DFT results

Mg2RuH6 (Fm-3m); a thermal average over PBEsol's bands (fitted to HSE06's, with spin-orbit coupling); hole conductivity effective mass (HSE06 bands) 13.825 m0
zinc-blende ZnSe; a thermal average over PBEsol's bands (fitted to HSE06's, with spin-orbit coupling); hole conductivity effective mass (HSE06 bands) 0.664 m0